Computed values

LaZr2 (space group Cmcm) by r2SCAN → Zr–Zr nearest-neighbor distance 3.11 Å, La–La nearest-neighbor distance 3.34 Å
Mn8Ge (space group Fmmm) by r2SCAN → Mn–Mn nearest-neighbor distance 2.64 Å, nearest-neighbour bond length d(Mn–Ge) 2.67 Å
Zr3Ni6Ga2 (space group Im-3m) by r2SCAN → nearest-neighbour bond length d(Ni–Ga) 2.41 Å, nearest-neighbour bond length d(Zr–Ni) 2.67 Å
Ca3Pt2P4 (space group C2/m) by r2SCAN → P–P nearest-neighbor distance 2.24 Å, nearest-neighbour bond length d(Pt–P) 2.30 Å, nearest-neighbour bond length d(Ca–Pt) 3.05 Å, nearest-neighbour bond length d(Ca–P) 3.06 Å
(SCl3)(ICl4) (space group P21/c) by r2SCAN+rVV10 → nearest-neighbour bond length d(S–Cl) 2.01 Å, nearest-neighbour bond length d(I–Cl) 2.46 Å
La2RhTe (space group R-3m) by r2SCAN+rVV10 → nearest-neighbour bond length d(La–Rh) 2.93 Å, nearest-neighbour bond length d(La–Te) 3.30 Å
Rb2MnGeS4 (space group Fddd) by r2SCAN+rVV10 → nearest-neighbour bond length d(Ge–S) 2.22 Å, nearest-neighbour bond length d(Mn–S) 2.39 Å, nearest-neighbour bond length d(Rb–S) 3.47 Å
C12H14N4O3 (space group P-1) by r2SCAN+rVV10 → nearest-neighbour bond length d(C–H) 1.08 Å, nearest-neighbour bond length d(C–O) 1.21 Å, N–N nearest-neighbor distance 1.29 Å, nearest-neighbour bond length d(C–N) 1.33 Å, C–C nearest-neighbor distance 1.39 Å
Sc4PdAg2Ga (space group R-3m) by r2SCAN → nearest-neighbour bond length d(Sc–Pd) 2.87 Å, nearest-neighbour bond length d(Sc–Ag) 2.89 Å, nearest-neighbour bond length d(Sc–Ga) 2.93 Å
Cs3KCd2Br8 (space group P-3m1) by r2SCAN+rVV10 → nearest-neighbour bond length d(Cd–Br) 2.52 Å, nearest-neighbour bond length d(K–Br) 3.07 Å, nearest-neighbour bond length d(Cs–Br) 3.42 Å
Ba3CrTa2O9 (space group C2/m) by r2SCAN+U → nearest-neighbour bond length d(Ta–O) 1.90 Å, nearest-neighbour bond length d(Cr–O) 2.06 Å, nearest-neighbour bond length d(Ba–O) 2.79 Å
BaIr2Ga2 (space group I4/mmm) by r2SCAN → nearest-neighbour bond length d(Ir–Ga) 2.48 Å, nearest-neighbour bond length d(Ba–Ir) 3.45 Å
BaSrCdSbP (space group Cmc21) by r2SCAN+rVV10 → nearest-neighbour bond length d(Cd–P) 2.68 Å, nearest-neighbour bond length d(Sr–P) 2.97 Å, nearest-neighbour bond length d(Cd–Sb) 3.00 Å, nearest-neighbour bond length d(Ba–P) 3.16 Å
La2In3Sn3 (space group Pmmm) by r2SCAN → nearest-neighbour bond length d(La–Sn) 3.34 Å, nearest-neighbour bond length d(In–Sn) 3.35 Å, In–In nearest-neighbor distance 3.36 Å
Na2LiI3 (space group Immm) by r2SCAN+rVV10 → nearest-neighbour bond length d(Li–I) 3.03 Å, nearest-neighbour bond length d(Na–I) 3.14 Å
Sr2Pd3Ag (space group R-3m) by r2SCAN → nearest-neighbour bond length d(Pd–Ag) 2.78 Å, nearest-neighbour bond length d(Sr–Pd) 3.26 Å
Na2SrCeBr8 (space group P2/m) by r2SCAN+rVV10 → nearest-neighbour bond length d(Ce–Br) 2.78 Å, nearest-neighbour bond length d(Na–Br) 2.83 Å, nearest-neighbour bond length d(Sr–Br) 2.92 Å
Gd3Pd2 (space group P21/c) by r2SCAN → Pd–Pd nearest-neighbor distance 2.87 Å, nearest-neighbour bond length d(Gd–Pd) 2.94 Å
RbGeON (space group Pca21) by r2SCAN → nearest-neighbour bond length d(Ge–O) 1.74 Å, nearest-neighbour bond length d(Ge–N) 1.86 Å, nearest-neighbour bond length d(Rb–O) 2.76 Å
half-Heusler LuPtSb (space group F-43m) by r2SCAN → nearest-neighbour bond length d(Lu–Pt) 2.81 Å, nearest-neighbour bond length d(Pt–Sb) 2.81 Å
CaY3Mn4Si4 (space group P4mm) by r2SCAN → nearest-neighbour bond length d(Mn–Si) 2.54 Å, nearest-neighbour bond length d(Y–Si) 2.99 Å, nearest-neighbour bond length d(Ca–Si) 3.01 Å
Cu2Au3Zn2 (space group C2/m) by r2SCAN → Cu–Cu nearest-neighbor distance 2.54 Å, nearest-neighbour bond length d(Au–Zn) 2.56 Å, nearest-neighbour bond length d(Cu–Au) 2.60 Å
ordered In0.875Al0.125 (space group Fm-3m) by r2SCAN → nearest-neighbour bond length d(In–Al) 3.29 Å, In–In nearest-neighbor distance 3.29 Å
Y2GaSi2 (space group Immm) by r2SCAN → Si–Si nearest-neighbor distance 2.39 Å, nearest-neighbour bond length d(Ga–Si) 2.67 Å, nearest-neighbour bond length d(Y–Si) 3.00 Å
Cu3Au2 (space group C2/m) by r2SCAN → nearest-neighbour bond length d(Cu–Au) 2.62 Å
Sc6NS2 (space group P21/c) by r2SCAN → nearest-neighbour bond length d(Sc–N) 2.21 Å, nearest-neighbour bond length d(Sc–S) 2.57 Å
Ra2SmBiO6 (space group Fm-3m) by r2SCAN → nearest-neighbour bond length d(Bi–O) 2.10 Å, nearest-neighbour bond length d(Sm–O) 2.29 Å, nearest-neighbour bond length d(Ra–O) 3.11 Å
Cs2MnSnTe4 (space group Fddd) by r2SCAN+rVV10 → nearest-neighbour bond length d(Sn–Te) 2.76 Å, nearest-neighbour bond length d(Mn–Te) 2.77 Å, nearest-neighbour bond length d(Cs–Te) 3.92 Å
LiDySe2 (space group R-3m) by r2SCAN → nearest-neighbour bond length d(Li–Se) 2.84 Å, nearest-neighbour bond length d(Dy–Se) 2.85 Å
C10H16N2S2 (space group C2/c) by r2SCAN+rVV10 → nearest-neighbour bond length d(C–H) 1.09 Å, nearest-neighbour bond length d(C–N) 1.33 Å, nearest-neighbour bond length d(C–S) 1.67 Å
Ba3CaLa2Te6 (space group C2/m) by r2SCAN+rVV10 → nearest-neighbour bond length d(Ca–Te) 3.22 Å, nearest-neighbour bond length d(La–Te) 3.26 Å, nearest-neighbour bond length d(Ba–Te) 3.44 Å
Ba7LaRh3 (space group R3m) by r2SCAN+rVV10 → nearest-neighbour bond length d(La–Rh) 2.72 Å, nearest-neighbour bond length d(Ba–Rh) 3.06 Å